compound; symmetry; functional; result
Al2InSb3; P3m1; CHGNet 0.3.0 (machine-learned potential); "cell volume V 191.7 Å³; number of formula units Z 1; volume per atom 31.94 Å³"
Sc3InN4; Amm2; r2SCAN; volume of the conventional unit cell (64 atoms) 806.4 Å³
LiMn2F6; P21/c; r2SCAN; "unit cell volume 205.4 Å³; number of formula units Z 2"
Nb3Na2B10; R-3m; PBE; "conventional cell volume (hexagonal axes) 469.8 Å³; number of formula units Z 3; volume per atom 10.44 Å³"
CsCuTe4; P213; r2SCAN+rVV10; "conventional cell volume (Z = 4) 998.2 Å³; volume per atom 41.59 Å³"
SnZr3O8; I-42m; MACE-MPA-0 (machine-learned potential); "cell volume V 283.8 Å³; number of formula units Z 2"
Cu2ZnY3; P4/mmm; HSE06; "volume of the conventional unit cell (6 atoms) 131.4 Å³; volume per atom 21.90 Å³"
Ag2TeBr4; P-1; r2SCAN+rVV10; unit cell volume (7 atoms) 202.9 Å³
SnS2; Fd-3m; PBEsol; "conventional cell volume 1110 Å³; number of atoms in the cell 48"
CsCl-type AuCs; -; r2SCANh; conventional cell volume (Z = 1) 78.92 Å³
Y3LaN4; Pm-3m; PBE; unit cell volume (8 atoms) 126.4 Å³
IrNiTi; P63/mmc; r2SCAN; "unit-cell volume 78.96 Å³; number of atoms in the cell 6"
Cs2TeF6; P-3m1; PBE; unit cell volume (Z = 1) 196.7 Å³
HfMoC2; P-4m2; AM05; "volume of the unit cell (4 atoms) 55.26 Å³; volume per atom 13.81 Å³"
Na4RuIr3Ge4; Pm; r2SCAN; unit cell volume (12 atoms) 208.6 Å³
ordered Mg0.5Cd0.5S; P-4m2; r2SCAN+rVV10; volume of the conventional unit cell (4 atoms) 94.88 Å³
Fe3Co2Ni; P4/mmm; PBEsol; "unit-cell volume 66.64 Å³; number of atoms in the cell 6; volume per atom 11.11 Å³"
TaVO5; I4mm; PBE; "volume of the unit cell 243.2 Å³; number of atoms in the cell 14"
FeSrCO2; P4/mmm; PBEsol; "volume of the conventional unit cell 57.51 Å³; number of formula units Z 1; volume per atom 11.50 Å³"
V2FeK2O7; P-421m; PBE+U; unit cell volume (24 atoms) 432.0 Å³
InCaLiF6; P-31c; MACE-MPA-0 (machine-learned potential); "unit cell volume (Z = 2) 251.6 Å³; volume per atom 13.98 Å³"
ordered In0.25Al0.75As; Pmm2; PET-OMat-S+D3(BJ) (machine-learned potential); "cell volume V (8 atoms) 192.4 Å³; volume per atom 24.05 Å³"
PdPt; Imma; LDA; unit-cell volume (Z = 8) 231.8 Å³
Pt3Al3Ti2; Pmmn; r2SCAN+D3(BJ); "conventional cell volume 239.9 Å³; number of atoms in the cell 16"
W2TaB4; Immm; PET-MAD-S 1.6 (machine-learned potential); cell volume V (14 atoms) 137.5 Å³
ThTeF2; Pmmn; r2SCAN; "volume of the unit cell 155.9 Å³; number of formula units Z 2"
BeHPO4·5H2O; P1; r2SCAN+rVV10; "conventional cell volume 169.4 Å³; number of formula units Z 1; volume per atom 7.700 Å³"
ordered Cd0.5Zn0.5Te; P-4m2; PET-OMAD-S (machine-learned potential); "volume of the conventional unit cell 124.1 Å³; number of atoms in the cell 4"
SnHfTi2S8; C222; PBE; "volume of the unit cell 569.7 Å³; number of formula units Z 2; volume per atom 23.74 Å³"
C16H10HgN4O2; P-1; r2SCAN+D3(BJ); unit cell volume (Z = 1) 336.7 Å³
Sn2Ni2NbSc; R3m; r2SCAN+rVV10; unit-cell volume (hexagonal axes, Z = 3) 325.3 Å³
Nb4TiN5; C2/m; r2SCAN; unit cell volume (Z = 2) 210.6 Å³